First-principles data

Nd₄Cu₂O₇ [#12]
functional: r²SCAN
remark: 4f levels left out
energy above hull (E_hull): 38 meV per atom
ρ_calc: 7.04 g cm⁻³

Pm₂MgTiO₆ [#14]
functional: r²SCAN
remark: 4f levels left out
energy above hull (E_hull): 0.0 meV per atom
ρ_calc: 6.45 g cm⁻³

TiGeMoO₆ [#163]
functional: r2SCAN+U
energy above hull (E_hull): 80 meV per atom
ρ_calc: 5.56 g cm⁻³

Ba₃MgPa₂O₉ [#164]
functional: r²SCAN
energy above hull (E_hull): 11 meV per atom
cohesive energy per atom: 6.56 eV atom⁻¹
ρ_calc: 7.20 g cm⁻³
DFT+SOC formation energy: -3.500 eV atom⁻¹

BaErCuS₃ [#63]
functional: r²SCAN
remark: 4f levels left out
energy above hull (E_hull): 0.0 meV per atom
ρ_calc: 5.65 g cm⁻³

CsAgF₅ [#71]
functional: r²SCAN
energy above hull (E_hull): 6 meV per atom
cohesive energy per atom: 2.83 eV atom⁻¹
ρ_calc: 4.46 g cm⁻³

marcasite-type iron diphosphide [#58]
functional: r²SCAN
energy above hull (E_hull): 0.0 meV per atom
cohesive energy per atom: 4.25 eV atom⁻¹
ρ_calc: 5.19 g cm⁻³
experiment: density 5.12 g/cm³ (X-ray)

Cs₂AgCuBr₄ [#70]
functional: r2SCAN+rVV10
energy above hull (E_hull): 35 meV per atom
cohesive energy per atom: 3.05 eV atom⁻¹
ρ_calc: 4.63 g cm⁻³

Cs3CrBr6 [P21/c]
functional: r2SCAN+U+rVV10
energy above hull (E_hull): 56 meV per atom
ρ_calc: 4.02 g cm⁻³

RbTiVS4 [Cm]
functional: r²SCAN
energy above hull (E_hull): 17 meV per atom
cohesive energy per atom: 4.59 eV atom⁻¹
ρ_calc: 3.12 g cm⁻³

Cs₆Au₃H₂Br [#12]
functional: r2SCAN+rVV10
energy above hull (E_hull): 82 meV per atom
cohesive energy per atom: 2.38 eV atom⁻¹
ρ_calc: 4.94 g cm⁻³
DFT+SOC formation energy: -0.490 eV atom⁻¹

Ac₂FeN₃ [#71]
functional: r²SCAN
energy above hull (E_hull): 33 meV per atom
cohesive energy per atom: 5.37 eV atom⁻¹
ρ_calc: 9.30 g cm⁻³
DFT+SOC formation energy: -1.024 eV atom⁻¹

AgS₂Cl [#12]
functional: r2SCAN+rVV10
energy above hull (E_hull): 37 meV per atom
cohesive energy per atom: 2.96 eV atom⁻¹
ρ_calc: 3.85 g cm⁻³

CoPa₆Br₁₅ [#229]
functional: r2SCAN+U+rVV10
energy above hull (E_hull): 112 meV per atom
ρ_calc: 6.07 g cm⁻³
DFT+SOC formation energy: -1.373 eV atom⁻¹

KAsBr₃ [#12]
functional: r2SCAN+rVV10
energy above hull (E_hull): 83 meV per atom
cohesive energy per atom: 2.67 eV atom⁻¹
ρ_calc: 3.11 g cm⁻³

Tl₃Pb₂USe₆ [#12]
functional: r2SCAN+rVV10
energy above hull (E_hull): 0.0 meV per atom
cohesive energy per atom: 3.80 eV atom⁻¹
ρ_calc: 8.03 g cm⁻³
DFT+SOC formation energy: -0.779 eV atom⁻¹